Calculated properties

KLiTa2W2Te3 in Cmcm, orthorhombic; a learned potential, on a structure that the potential relaxed and DFT didn't; volume after relaxation with a machine-learning interatomic potential instead of DFT 22.94 Å³/atom; energy of formation ΔEf from a machine-learned interatomic potential at the geometry optimized with that potential rather than DFT -0.433 eV/atom; MLIP energy above competing phases (MLIP-relaxed structure, no DFT relaxation) 183 meV/atom